Simulation summary

When conduction electrons in Ba2SrCaTe4 (P2/m) is calculated with r2SCAN + spin-orbit coupling, the Seebeck coefficient (1e+18 cm⁻³ doping, 600 K) is -578 μV/K, the Seebeck coefficient (1e+19 cm⁻³ doping, 600 K) is -381 μV/K, the Seebeck coefficient (1e+20 cm⁻³ doping, 600 K) is -194 μV/K and the Seebeck coefficient (1e+21 cm⁻³ doping, 600 K) is -61 μV/K.
When holes in SrCa4Te5 (I4/mmm) is calculated with r2SCAN + spin-orbit coupling, the Seebeck coefficient (1e+18 cm⁻³ doping, 600 K) is 541 μV/K, the Seebeck coefficient (1e+19 cm⁻³ doping, 600 K) is 344 μV/K, the Seebeck coefficient (1e+20 cm⁻³ doping, 600 K) is 160 μV/K and the Seebeck coefficient (1e+21 cm⁻³ doping, 600 K) is 49 μV/K.
When holes in Si-I is calculated with HSE06 + spin-orbit coupling, the Seebeck coefficient (1e+18 cm⁻³ doping, 600 K) is 602 μV/K, the Seebeck coefficient (1e+19 cm⁻³ doping, 600 K) is 404 μV/K, the Seebeck coefficient (1e+20 cm⁻³ doping, 600 K) is 214 μV/K and the Seebeck coefficient (1e+21 cm⁻³ doping, 600 K) is 69 μV/K.
When holes in Ba3LaScS6 (R-3c) is calculated with r2SCAN + spin-orbit coupling, the Seebeck coefficient (1e+18 cm⁻³ doping, 600 K) is 751 μV/K, the Seebeck coefficient (1e+19 cm⁻³ doping, 600 K) is 553 μV/K, the Seebeck coefficient (1e+20 cm⁻³ doping, 600 K) is 356 μV/K and the Seebeck coefficient (1e+21 cm⁻³ doping, 600 K) is 169 μV/K.
When conduction electrons in InGa2Sb3 (Cc) is calculated with HSE06 + spin-orbit coupling, the Seebeck coefficient (1e+18 cm⁻³ doping, 600 K) is -192 μV/K, the Seebeck coefficient (1e+19 cm⁻³ doping, 600 K) is -144 μV/K and the Seebeck coefficient (1e+20 cm⁻³ doping, 600 K) is -132 μV/K.
When conduction electrons in Zr2TiNi2Pd2As4 (Pm) is calculated with r2SCAN + spin-orbit coupling (remark: The undoped crystal's own electrons and holes change the coefficient by 10 μV/K or more up to 10²¹ per cm³ at 300 K, up to 10²¹ at 600 K and up to 10²¹ at 900 K, and the second set's often at heavier doping and lower temperature too. Those values hang on the overlap, and on giving electrons and holes the same relaxation time. r2SCAN can close a real gap. HSE06 gives these bands no gap), the Seebeck coefficient (1e+18 cm⁻³ doping, 600 K) is -4 μV/K, the Seebeck coefficient (1e+19 cm⁻³ doping, 600 K) is -5 μV/K, the Seebeck coefficient (1e+20 cm⁻³ doping, 600 K) is -13 μV/K and the Seebeck coefficient (1e+21 cm⁻³ doping, 600 K) is -62 μV/K.
We ran HSE06 + spin-orbit coupling on electrons in Bi4SeS5 (C2/m) and found that its Seebeck coefficient (1e+18 cm⁻³ doping, 600 K) is -358 μV/K, its Seebeck coefficient (1e+19 cm⁻³ doping, 600 K) is -291 μV/K and its Seebeck coefficient (1e+20 cm⁻³ doping, 600 K) is -125 μV/K.
We ran r2SCAN + spin-orbit coupling on conduction electrons in Ba2Zr3O8 (C2/m) and found that its Seebeck coefficient (1e+18 cm⁻³ doping, 600 K) is -685 μV/K, its Seebeck coefficient (1e+19 cm⁻³ doping, 600 K) is -487 μV/K, its Seebeck coefficient (1e+20 cm⁻³ doping, 600 K) is -294 μV/K and its Seebeck coefficient (1e+21 cm⁻³ doping, 600 K) is -136 μV/K.
We ran HSE06 + spin-orbit coupling on holes in GaVO4 (I-4) (remark: The holes are so heavy that they may hop rather than move in bands, which the calculation assumes) and found that its Seebeck coefficient (1e+18 cm⁻³ doping, 600 K) is 889 μV/K, its Seebeck coefficient (1e+19 cm⁻³ doping, 600 K) is 691 μV/K, its Seebeck coefficient (1e+20 cm⁻³ doping, 600 K) is 492 μV/K and its Seebeck coefficient (1e+21 cm⁻³ doping, 600 K) is 293 μV/K.
When conduction electrons in La2Ru3Ge5 (Ibam) is calculated with r2SCAN + spin-orbit coupling (remark: The undoped crystal's own electrons and holes change the coefficient by 10 μV/K or more up to 10²¹ per cm³ at 300 K, up to 10²¹ at 600 K and up to 10²¹ at 900 K, and the second set's often at heavier doping and lower temperature too. Those values, of which some even have their sign reversed, hang on the overlap, and on giving electrons and holes the same relaxation time. HSE06 gives these bands no gap), the Seebeck coefficient (1e+18 cm⁻³ doping, 600 K) is 5 μV/K, the Seebeck coefficient (1e+19 cm⁻³ doping, 600 K) is 4 μV/K, the Seebeck coefficient (1e+20 cm⁻³ doping, 600 K) is 1 μV/K and the Seebeck coefficient (1e+21 cm⁻³ doping, 600 K) is -24 μV/K.
We ran HSE06 + spin-orbit coupling on holes in SrCuP (P63/mmc) and found that its Seebeck coefficient (1e+18 cm⁻³ doping, 600 K) is 212 μV/K, its Seebeck coefficient (1e+19 cm⁻³ doping, 600 K) is 282 μV/K and its Seebeck coefficient (1e+20 cm⁻³ doping, 600 K) is 126 μV/K.
We ran r2SCAN + spin-orbit coupling on conduction electrons in Ag2MgGeO4 (I-4) (remark: The undoped crystal's own electrons and holes change the coefficient by 10 μV/K or more up to 10¹⁸ per cm³ at 900 K, and the second set's often at heavier doping and lower temperature too. Those values hang on the gap, and on giving electrons and holes the same relaxation time. r2SCAN usually makes a gap too narrow. HSE06 gives these bands a gap of 1.93 eV) and found that its Seebeck coefficient (1e+18 cm⁻³ doping, 600 K) is -433 μV/K, its Seebeck coefficient (1e+19 cm⁻³ doping, 600 K) is -242 μV/K and its Seebeck coefficient (1e+20 cm⁻³ doping, 600 K) is -88 μV/K.
When holes in BeSiSb2 (I-42d) is calculated with HSE06 + spin-orbit coupling, the Seebeck coefficient (1e+18 cm⁻³ doping, 600 K) is 493 μV/K, the Seebeck coefficient (1e+19 cm⁻³ doping, 600 K) is 300 μV/K and the Seebeck coefficient (1e+20 cm⁻³ doping, 600 K) is 134 μV/K.
We ran r2SCAN + spin-orbit coupling on conduction electrons in ScRh3C (Pm-3m) (remark: The undoped crystal's own electrons and holes change the coefficient by 10 μV/K or more up to 10²¹ per cm³ at 300 K, up to 10²¹ at 600 K and up to 10²¹ at 900 K, and the second set's often at heavier doping and lower temperature too. Those values, of which some even have their sign reversed, hang on the overlap, and on giving electrons and holes the same relaxation time. r2SCAN can close a real gap. HSE06 gives these bands no gap) and found that its Seebeck coefficient (1e+18 cm⁻³ doping, 600 K) is 33 μV/K, its Seebeck coefficient (1e+19 cm⁻³ doping, 600 K) is 31 μV/K, its Seebeck coefficient (1e+20 cm⁻³ doping, 600 K) is 14 μV/K and its Seebeck coefficient (1e+21 cm⁻³ doping, 600 K) is -60 μV/K.
We ran r2SCAN + spin-orbit coupling on holes in Sr2InSbO6 (P21/c) and found that its Seebeck coefficient (1e+18 cm⁻³ doping, 600 K) is 770 μV/K, its Seebeck coefficient (1e+19 cm⁻³ doping, 600 K) is 571 μV/K, its Seebeck coefficient (1e+20 cm⁻³ doping, 600 K) is 374 μV/K and its Seebeck coefficient (1e+21 cm⁻³ doping, 600 K) is 183 μV/K.
When holes in ZnHfN2 (I4_1/amd) is calculated with r2SCAN + spin-orbit coupling, the Seebeck coefficient (1e+18 cm⁻³ doping, 600 K) is 656 μV/K, the Seebeck coefficient (1e+19 cm⁻³ doping, 600 K) is 458 μV/K, the Seebeck coefficient (1e+20 cm⁻³ doping, 600 K) is 264 μV/K and the Seebeck coefficient (1e+21 cm⁻³ doping, 600 K) is 95 μV/K.
We ran HSE06 + spin-orbit coupling on holes in Al2SeS2 (I4_1md) and found that its Seebeck coefficient (1e+18 cm⁻³ doping, 600 K) is 769 μV/K, its Seebeck coefficient (1e+19 cm⁻³ doping, 600 K) is 571 μV/K, its Seebeck coefficient (1e+20 cm⁻³ doping, 600 K) is 373 μV/K and its Seebeck coefficient (1e+21 cm⁻³ doping, 600 K) is 178 μV/K.
We ran HSE06 + spin-orbit coupling on conduction electrons in AuOF (R-3) and found that its Seebeck coefficient (1e+18 cm⁻³ doping, 600 K) is -702 μV/K, its Seebeck coefficient (1e+19 cm⁻³ doping, 600 K) is -503 μV/K, its Seebeck coefficient (1e+20 cm⁻³ doping, 600 K) is -306 μV/K and its Seebeck coefficient (1e+21 cm⁻³ doping, 600 K) is -113 μV/K.
When conduction electrons in CaTiTeO6 (P312) is calculated with HSE06 + spin-orbit coupling, the Seebeck coefficient (1e+18 cm⁻³ doping, 600 K) is -584 μV/K, the Seebeck coefficient (1e+19 cm⁻³ doping, 600 K) is -387 μV/K, the Seebeck coefficient (1e+20 cm⁻³ doping, 600 K) is -201 μV/K and the Seebeck coefficient (1e+21 cm⁻³ doping, 600 K) is -65 μV/K.
We ran r2SCAN + spin-orbit coupling on holes in Ba3Sb2O (Pbam) (remark: The undoped crystal's own electrons and holes change the coefficient by 10 μV/K or more up to 10¹⁸ per cm³ at 600 K and up to 10¹⁹ at 900 K, and the second set's often at heavier doping and lower temperature too. Those values, of which some even have their sign reversed, hang on the gap, and on giving electrons and holes the same relaxation time. r2SCAN usually makes a gap too narrow. HSE06 gives these bands a gap of 0.90 eV) and found that its Seebeck coefficient (1e+18 cm⁻³ doping, 600 K) is 437 μV/K, its Seebeck coefficient (1e+19 cm⁻³ doping, 600 K) is 443 μV/K, its Seebeck coefficient (1e+20 cm⁻³ doping, 600 K) is 254 μV/K and its Seebeck coefficient (1e+21 cm⁻³ doping, 600 K) is 86 μV/K.
When holes in LaBN2 (P-1) is calculated with r2SCAN + spin-orbit coupling, the Seebeck coefficient (1e+18 cm⁻³ doping, 600 K) is 725 μV/K, the Seebeck coefficient (1e+19 cm⁻³ doping, 600 K) is 527 μV/K, the Seebeck coefficient (1e+20 cm⁻³ doping, 600 K) is 331 μV/K and the Seebeck coefficient (1e+21 cm⁻³ doping, 600 K) is 147 μV/K.
When conduction electrons in SrYCuTe3 (Cmcm) is calculated with HSE06 + spin-orbit coupling, the Seebeck coefficient (1e+18 cm⁻³ doping, 600 K) is -510 μV/K, the Seebeck coefficient (1e+19 cm⁻³ doping, 600 K) is -314 μV/K and the Seebeck coefficient (1e+20 cm⁻³ doping, 600 K) is -136 μV/K.
We ran r2SCAN + spin-orbit coupling on holes in Sr2SnSe3 (Immm) and found that its Seebeck coefficient (1e+18 cm⁻³ doping, 600 K) is 680 μV/K, its Seebeck coefficient (1e+19 cm⁻³ doping, 600 K) is 481 μV/K, its Seebeck coefficient (1e+20 cm⁻³ doping, 600 K) is 282 μV/K and its Seebeck coefficient (1e+21 cm⁻³ doping, 600 K) is 79 μV/K.
We ran HSE06 + spin-orbit coupling on holes in TlHPO3 (P2_1/c) and found that its Seebeck coefficient (1e+18 cm⁻³ doping, 600 K) is 700 μV/K, its Seebeck coefficient (1e+19 cm⁻³ doping, 600 K) is 501 μV/K, its Seebeck coefficient (1e+20 cm⁻³ doping, 600 K) is 304 μV/K and its Seebeck coefficient (1e+21 cm⁻³ doping, 600 K) is 118 μV/K.
We ran HSE06 + spin-orbit coupling on holes in LaYCu2O2Se2 (P4mm) and found that its Seebeck coefficient (1e+18 cm⁻³ doping, 600 K) is 621 μV/K, its Seebeck coefficient (1e+19 cm⁻³ doping, 600 K) is 425 μV/K, its Seebeck coefficient (1e+20 cm⁻³ doping, 600 K) is 243 μV/K and its Seebeck coefficient (1e+21 cm⁻³ doping, 600 K) is 102 μV/K.
We ran HSE06 + spin-orbit coupling on conduction electrons in KAl(BH4)4 (Fddd) and found that its Seebeck coefficient (1e+18 cm⁻³ doping, 600 K) is -713 μV/K, its Seebeck coefficient (1e+19 cm⁻³ doping, 600 K) is -514 μV/K, its Seebeck coefficient (1e+20 cm⁻³ doping, 600 K) is -318 μV/K and its Seebeck coefficient (1e+21 cm⁻³ doping, 600 K) is -134 μV/K.
We ran HSE on holes in Tb2O2S (P-3m1) and found that its Seebeck coefficient (1e+18 cm⁻³ doping, 600 K) is 688 μV/K, its Seebeck coefficient (1e+19 cm⁻³ doping, 600 K) is 490 μV/K, its Seebeck coefficient (1e+20 cm⁻³ doping, 600 K) is 293 μV/K and its Seebeck coefficient (1e+21 cm⁻³ doping, 600 K) is 108 μV/K.
When holes in LaHBr2 (P6_3/mmc) is calculated with r2SCAN + spin-orbit coupling, the Seebeck coefficient (1e+18 cm⁻³ doping, 600 K) is 767 μV/K, the Seebeck coefficient (1e+19 cm⁻³ doping, 600 K) is 569 μV/K, the Seebeck coefficient (1e+20 cm⁻³ doping, 600 K) is 371 μV/K and the Seebeck coefficient (1e+21 cm⁻³ doping, 600 K) is 175 μV/K.
When holes in HoSF (P4/nmm) is calculated with r2SCAN + spin-orbit coupling, the Seebeck coefficient (1e+18 cm⁻³ doping, 600 K) is 613 μV/K, the Seebeck coefficient (1e+19 cm⁻³ doping, 600 K) is 416 μV/K, the Seebeck coefficient (1e+20 cm⁻³ doping, 600 K) is 231 μV/K and the Seebeck coefficient (1e+21 cm⁻³ doping, 600 K) is 105 μV/K.
When conduction electrons in AgCoS2 (R-3m) is calculated with HSE06 + spin-orbit coupling, the Seebeck coefficient (1e+18 cm⁻³ doping, 600 K) is -658 μV/K, the Seebeck coefficient (1e+19 cm⁻³ doping, 600 K) is -460 μV/K, the Seebeck coefficient (1e+20 cm⁻³ doping, 600 K) is -268 μV/K and the Seebeck coefficient (1e+21 cm⁻³ doping, 600 K) is -119 μV/K.
We ran HSE06 + spin-orbit coupling on conduction electrons in ScAlF6 (Fm-3m) (remark: The electrons are so heavy that they may hop rather than move in bands, which the calculation assumes) and found that its Seebeck coefficient (1e+18 cm⁻³ doping, 600 K) is -909 μV/K, its Seebeck coefficient (1e+19 cm⁻³ doping, 600 K) is -710 μV/K, its Seebeck coefficient (1e+20 cm⁻³ doping, 600 K) is -512 μV/K and its Seebeck coefficient (1e+21 cm⁻³ doping, 600 K) is -313 μV/K.
We ran r2SCAN + spin-orbit coupling on conduction electrons in calcite-type GaBO3 and found that its Seebeck coefficient (1e+18 cm⁻³ doping, 600 K) is -531 μV/K, its Seebeck coefficient (1e+19 cm⁻³ doping, 600 K) is -334 μV/K, its Seebeck coefficient (1e+20 cm⁻³ doping, 600 K) is -153 μV/K and its Seebeck coefficient (1e+21 cm⁻³ doping, 600 K) is -42 μV/K.